Within r²SCAN+rVV10, La4GeAsN in Cmcm is found to have a number of 4p electrons per germanium atom in filled states of 3.1, a band center ε_4p − E_F of occupied Ge states of -1.71 eV, a number of 4s electrons per arsenic atom in filled states of 1.5, a band center ε_4s − E_F of occupied As states of -10.71 eV, a number of 4p electrons per arsenic atom in filled states of 3.8 and a band center ε_4p − E_F of occupied As states of -2.80 eV. Within r2SCAN meta-GGA, MgAc2H8 in Imm2 is found to have a number of 6d electrons per actinium atom in filled states of 2.0, a band center ε_6d − E_VBM of occupied Ac states of -2.54 eV, a number of 5f electrons per actinium atom in filled states of 0.5, a band center ε_5f − E_VBM of occupied Ac states of -1.60 eV, a number of 1s electrons per hydrogen atom in filled states of 1.2 and a band center ε_1s − E_VBM of occupied H states of -2.22 eV. C6H9N7O3 in P-1 was studied in r²SCAN+rVV10, where its number of 2p electrons per nitrogen atom in filled states equals 3.3 and its band center ε_2p − E_VBM of occupied N states equals -4.59 eV. AlIn2Sc in P4/mmm was studied in r2SCAN meta-GGA, where its number of 3p electrons per aluminum atom in filled states equals 2.1 and its band center ε_3p − E_F of occupied Al states equals -3.58 eV. Within r2SCAN meta-GGA, Ga16Pd7Hf6 in Fm-3m is found to have a number of 5d electrons per hafnium atom in filled states of 3.1, a band center ε_5d − E_F of occupied Hf states of -2.35 eV, a number of 4d electrons per palladium atom in filled states of 9.2, a band center ε_4d − E_F of occupied Pd states of -4.35 eV, a number of 4s electrons per gallium atom in filled states of 1.0 and a band center ε_4s − E_F of occupied Ga states of -7.34 eV. AlTi6C4 in Cmcm was studied in r2SCAN meta-GGA, where its number of 3d electrons per titanium atom in filled states equals 2.8, its band center ε_3d − E_F of occupied Ti states equals -2.40 eV, its number of 3p electrons per aluminum atom in filled states equals 2.5, its band center ε_3p − E_F of occupied Al states equals -2.09 eV, its number of 2p electrons per carbon atom in filled states equals 3.4 and its band center ε_2p − E_F of occupied C states equals -3.12 eV. Within r²SCAN+U+rVV10, VCoTlCl6 in C2 is found to have a number of 6s electrons per thallium atom in filled states of 2.0, a band center ε_6s − E_VBM of occupied Tl states of -3.03 eV, a number of 6p electrons per thallium atom in filled states of 0.7, a number of 3d electrons per cobalt atom in filled states of 7.2, a band center ε_3d − E_VBM of occupied Co states of -3.25 eV and a number of 3d electrons per vanadium atom in filled states of 3.4. Within r²SCAN+rVV10, InCa2Cl5 in Cmcm is found to have a number of 5s electrons per indium atom in filled states of 1.9, a band center ε_5s − E_VBM of occupied In states of -1.88 eV, a number of 5p electrons per indium atom in filled states of 0.8, a number of 3p electrons per chlorine atom in filled states of 5.7 and a band center ε_3p − E_VBM of occupied Cl states of -2.62 eV. Within r2SCAN meta-GGA, Cr2Tl2AsS6 in C2/m is found to have a number of 6s electrons per thallium atom in filled states of 1.8, a band center ε_6s − E_VBM of occupied Tl states of -4.89 eV, a number of 6p electrons per thallium atom in filled states of 0.9, a number of 3d electrons per chromium atom in filled states of 4.7, a band center ε_3d − E_VBM of occupied Cr states of -2.23 eV and a number of 4s electrons per arsenic atom in filled states of 1.8. Within r2SCAN meta-GGA, SrNaAsO4 in Pnma is found to have a number of 4s electrons per arsenic atom in filled states of 0.5, a band center ε_4s − E_VBM of occupied As states of -7.27 eV, a number of 4p electrons per arsenic atom in filled states of 1.2, a band center ε_4p − E_VBM of occupied As states of -3.80 eV, a number of 2p electrons per oxygen atom in filled states of 5.1 and a band center ε_2p − E_VBM of occupied O states of -1.53 eV. Within r2SCAN meta-GGA, AcMgPtZn2 in Imm2 is found to have a number of 6d electrons per actinium atom in filled states of 2.7, a band center ε_6d − E_F of occupied Ac states of -2.68 eV, a number of 5f electrons per actinium atom in filled states of 0.6, a band center ε_5f − E_F of occupied Ac states of -2.46 eV, a number of 5d electrons per platinum atom in filled states of 9.2 and a band center ε_5d − E_F of occupied Pt states of -3.39 eV. ZrPd9In2 in P4/mmm was studied in r2SCAN meta-GGA, where its number of 5p electrons per indium atom in filled states equals 1.9 and its band center ε_5p − E_F of occupied In states equals -3.61 eV.